{"formula": "MoSi2-type Cr2Al", "xc": "DFT (r2SCAN)", "lowest optical phonon at the zone centre (negative if imaginary) [cm⁻¹]": 228.2}